Simulation summary

compound  symmetry  system  method  remark  result  measured
ordered Hf0.5Zr0.5O2  Pc  yttrium incorporated on the zirconium sublattice next to tantalum incorporated on the hafnium sublattice, ordered alloy structure  hybrid DFT (HSE06)  some electrons of Ta_Hf–Y_Zr(-3) may be the host's own; some electrons of Ta_Hf–Y_Zr(-4) may be the host's own  transition level above valence band (-3/-4) 5.30 eV; transition level below conduction band (-3/-4) 0.28 eV  -
rhombohedral LuRbSe2  R-3m  conduction-band electrons  HSE06 + spin-orbit coupling  -  Seebeck coefficient at 300 K (doping 1e+18 per cm³) -520 μV/K; Seebeck coefficient at 300 K (doping 1e+19 per cm³) -324 μV/K; Seebeck coefficient at 300 K (doping 1e+20 per cm³) -144 μV/K; Seebeck coefficient at 300 K (doping 1e+21 per cm³) -38 μV/K  -
rhombohedral Al2Co15La2  R-3m  -  DFT (r2SCAN)  -  volume 13.4 Å³ per atom  -
rhombohedral Cr4Cu2MgS8  R-3m  evaluated at temperature T = 600 K  DFT (r2SCAN)  -  lattice thermal conductivity (a) 1.4 W/(m K); lattice thermal conductivity (b) 1.4 W/(m K); lattice thermal conductivity (c) 1.4 W/(m K)  -
tetragonal ordered HgTe0.25S0.75  I-42m  -  r²SCAN+rVV10  -  volume 27.7 Å³ per atom  -
Ru6CoNi  Pm-3  -  DFT-PBEsol  -  calculated band gap 0.00 eV  -
tetragonal Cl5Cs2OOs  I4mm  -  r²SCAN+rVV10  -  largest spin moment within a sphere 1.00 μB  -
Cu6Zn3As4S12  R3  (11-20) surface, ending in CuS over CuS and S, from the bulk band edges  DFT (r2SCAN)  -  surface ionization energy 5.17 eV  -
(001) tetragonal Al2Ca3O6 surface  I4/mmm  O-terminated, with Ca beneath, from the bulk band edges  DFT (r2SCAN)  -  surface electron affinity 1.20 eV  -
monoclinic La2PuRb3Se6  C2/m  -  r²SCAN+rVV10 shifted to the HSE06 gap  -  refractive index at 589 nm (nearly perpendicular to the ab plane) 2.09; refractive index at 589 nm (along b) 2.23; refractive index at 589 nm (at 3° from a) 2.23  -
orthorhombic FeNdO3  Pnma  -  r²SCAN+U, with Nd³⁺ and U = 5 eV  -  calculated band gap 2.68 eV  optical gap = 2.06 eV (orthorhombic)
tetragonal Fe2MoPt  I-4m2  -  DFT (r2SCAN)  -  net moment 0.97 μB per atom  -